Computed values

When ordered K$_{2}$CuSb$_{0.5}$As$_{0.5}$ in Amm2 is calculated with r²SCAN + spin-orbit coupling, the E$_{g}$ (r2SCAN+SOC) is 1.29 eV.

We ran r2SCAN meta-GGA on BeTi$_{4}$N$_{2}$ in Cmcm and found that its magnetic moment per atom is 0.00 Bohr magnetons per atom.

When Ga$_{2}$Ag$_{9}$Sr(100) in I4$_{1}$/amd is calculated with r2SCAN meta-GGA, the E$_{surf}$ is 0.89 J/m².

We ran HSE06 + spin-orbit coupling on free carriers (electrons) in WTiCaO$_{6}$ in P$\bar{3}$1c (remark: The electrons are so heavy that they may hop rather than move in bands, which the calculation assumes) and found that its Seebeck coefficient S at T = 600 K and doping concentration 1e+18 cm⁻³ is -878 μV/K, its Seebeck coefficient S at T = 600 K and doping concentration 1e+19 cm⁻³ is -680 μV/K, its Seebeck coefficient S at T = 600 K and doping concentration 1e+20 cm⁻³ is -481 μV/K and its Seebeck coefficient S at T = 600 K and doping concentration 1e+21 cm⁻³ is -285 μV/K.

When ordered MgGe$_{0.5}$Si$_{0.5}$N$_{2}$ in Pmn2$_{1}$ is calculated with r2SCAN meta-GGA, the elastic constant C$_{44}$ is 109 GPa, the elastic constant C$_{55}$ is 81.1 GPa and the elastic constant C$_{66}$ is 52.3 GPa.

We ran HSE06 + spin-orbit coupling on hole transport in InGeS$_{3}$ in C2/m and found that its Seebeck coefficient S at T = 900 K and doping concentration 1e+18 cm⁻³ is 706 μV/K, its Seebeck coefficient S at T = 900 K and doping concentration 1e+19 cm⁻³ is 512 μV/K, its Seebeck coefficient S at T = 900 K and doping concentration 1e+20 cm⁻³ is 314 μV/K and its Seebeck coefficient S at T = 900 K and doping concentration 1e+21 cm⁻³ is 116 μV/K.

When Am$_{2}$FeCoO$_{6}$ in P2$_{1}$/c is calculated with r²SCAN+U, the zz component of the Co electric-field-gradient tensor in its principal axis system is -1.55 ×10²¹ V/m², the EFG asymmetry parameter η at the Co site is 0.51, the Co quadrupolar coupling constant C$_{Q}$ (absolute value) is 15.8 MHz, the highest nuclear quadrupole resonance frequency of cobalt is 3.29 MHz, the zz component of the Fe electric-field-gradient tensor in its principal axis system is 0.87 ×10²¹ V/m² and the EFG asymmetry parameter η at the Fe site is 0.83.

We ran HSE06 + spin-orbit coupling on Zn0.125Cd0.875Te/Hg0.5Zn0.3125Mg0.1875Te on Zn0.25Cd0.75Te(001) and found that its conduction band step from the first layer to the second layer is -0.367 eV, its valence band step from the second layer to the first layer is -0.115 eV, its calculated bandgap of the first layer is 1.30 eV and its calculated bandgap of the second layer is 0.821 eV.

When PtNiTe4 in C2/m is calculated with r²SCAN+D3(BJ), the minimum optical phonon frequency ω$_{min}$ at the Γ point (imaginary modes negative) is 57.40 cm-1.

We ran r²SCAN+rVV10 with HSE06 band edges on the M-LiTa$_{3}$O$_{8}$(110)/tetragonal copper gallium sulfide (110) interface and found that its valence band step from the substrate to the film is -3.43 eV and its conduction band step from the substrate to the film is -0.704 eV.

We ran r²SCAN + spin-orbit coupling on ordered Sr$_{0.5}$Ca$_{0.5}$TiO$_{3}$ in Cmcm and found that its spin splitting ΔE$_{VB}$ is 0.00 meV, its linear spin-splitting coefficient for holes is 0.00 eV Å, its spin splitting of the conduction band is 0.00 meV and its conduction-band spin-splitting coefficient α is 0.00 eV Å.

When Hf4C2AsTe in P-6m2 is calculated with r2SCAN meta-GGA, the mean Bader effective charge Q$_{B}$ of Hf is 1.79 e, the mean Bader effective charge Q$_{B}$ of C is -2.25 e, the mean Bader effective charge Q$_{B}$ of As is -1.50 e and the mean Bader effective charge Q$_{B}$ of Te is -1.17 e.

We ran r2SCAN meta-GGA on AuAgSr$_{2}$P$_{2}$ in P$\bar{6}$m2 and found that its atomic volume is 23.2 Å3/atom.

We ran r2SCAN meta-GGA on the (01-1) surface of CaGd4O7 in P-1 and found that its VBM depth below vacuum is 5.64 eV.

We ran r2SCAN meta-GGA on KAlB$_{4}$H$_{16}$ in Fddd and found that its rate of change of the band gap with pressure is -191 meV/GPa, its calculated change in band gap per unit volumetric strain is 1.89 eV, its calculated direct band gap deformation potential ∂E$_{g}$,dir/∂ln V is 1.64 eV and its bulk modulus −V(∂P/∂V) is 9.9 GPa.

When Ni$_{3}$CoGe$_{2}$ in P$\bar{1}$ is calculated with r2SCAN meta-GGA, the average atomic basin volume of cobalt from Bader analysis is 10.6 Å^3, the average atomic basin volume of nickel from Bader analysis is 11.4 Å^3 and the average atomic basin volume of germanium from Bader analysis is 13.6 Å^3.

We ran r²SCAN+rVV10 on Am$_{2}$Cs$_{3}$Cl$_{8}$ in P$\bar{1}$ and found that its degree of spin polarization of the current is 100 %.

When ZnAg$_{4}$Si$_{2}$S$_{7}$ in Cc is calculated with HSE06 hybrid DFT, the atomic volume is 21.4 Å3/atom.

When AlFe$_{2}$AgTe$_{4}$ in I$\bar{4}$2m is calculated with UppASD on a fit to orders in HSE06, the Néel temperature used in the spin-dynamics simulation is 279 K.

We ran r²SCAN with HSE06 band edges on antisite Hf on the Sc sublattice (Hf$_{\mathrm{Sc}}$) in HfScCuSe$_{4}$ in Imma (in the growth that favours it most) (remark: further charges may be stable) and found that its formation energy E$_{f}$ of the defect with charge +1 for a Fermi level at the top of the valence band is -0.33 eV and its formation energy E$_{f}$ of the defect with charge 0 for a Fermi level at the top of the valence band is 0.25 eV.

When Mg2GaVN4 in Pmn21 is calculated with r2SCAN meta-GGA, the compression modulus is 156 GPa.

We ran r2SCAN meta-GGA on SnMnPd$_{2}$ in Fm$\bar{3}$m and found that its average on-site force constant of Pd is 69 N/m, its average on-site force constant of Mn is 92 N/m and its average on-site force constant of Sn is 132 N/m.

We ran r²SCAN+rVV10 on calcium metaborate(I) and found that its weighted surface energy of the Wulff shape is 0.82 J/m², its dominant facet family's share of the equilibrium crystal shape (ECS) area is 33 %, its flatness of the crystal's equilibrium form is 1.55, its elongation of the crystal's equilibrium form is 1.12, its Wulff shape sphericity Ψ is 0.85 and its energy of formation of a 5 nm nanocrystal is -2.871 eV per atom.

When free carriers (electrons) in AuBa$_{2}$As in Fm$\bar{3}$m is calculated with HSE06 + spin-orbit coupling, the (S²σ/τ)_max at room temperature is 18 ×10¹⁰ W/(m K² s), the (S²σ/τ)_max at T = 600 K is 46 ×10¹⁰ W/(m K² s) and the (S²σ/τ)_max at T = 900 K is 78 ×10¹⁰ W/(m K² s).

When F on O's site in KNa2P3O9 in P-1 (site 2i at 0.39 0.11 0.23) is calculated with r²SCAN with HSE06 band edges, the luminescence band width at room temperature for capture of a hole by the defect with charge -1 is 0.90 eV.

We ran r2SCAN meta-GGA on MnAlSi in I4mm and found that its atomic volume is 11.9 Å3/atom.

When Tl$_{4}$RbCl$_{5}$ in Immm is calculated with r²SCAN+rVV10, the energy above the ground-state hull is 32 meV atom⁻¹, the cohesive energy of the solid is 3.08 eV per atom, the volumetric mass density is 5.48 g/cm^3 and the formation energy with SOC is -1.325 eV per atom.

We ran HSE06 hybrid DFT on Y$_{2}$SiBr$_{2}$ in R$\bar{3}$m and found that its calculated E$_{gap}$ is 0.42 eV.

We ran HISS on C$_{12}$H$_{16}$NiO$_{2}$Se$_{8}$ in P$\bar{1}$ (on the lattice of C12H16NiO2S8) and found that its calculated E$_{g}$^dir is 0.830 eV and its hole effective mass (harmonic mean over directions) is 1.190 m0.

When In$_{2}$BaF$_{8}$ in C2/m is calculated with r2SCAN meta-GGA, the calculated E$_{gap}$ is 4.73 eV.

We ran r²SCAN+U on Mn$_{2}$Sr$_{2}$O$_{5}$ in Pbam (at 600 K) and found that its lattice component of thermal conductivity (κ$_{l}$) is 2.7 W/(m K), its isotopically pure lattice thermal conductivity is 2.7 W/(m K), its lattice thermal conductivity at a crystallite size of 100 nm is 2.4 W/(m K), its phononic thermal diffusivity is 0.87 mm²/s, its volumetric specific heat at constant volume is 3.10 MJ/(m³ K) and its C$_{v}$-weighted anharmonic phonon linewidth as % of frequency is 4.9.

When the (01-1) surface of C18H36La2O18S6 in P-1 (ending in H (out of CH2) over O, H (out of H2S), half a plane of H, HS (out of H2S), CH (out of CH2) and CO, from the bulk band edges) is calculated with HSE06 hybrid DFT, the E$_{vac}$ − E$_{CBM}$ is 0.85 eV.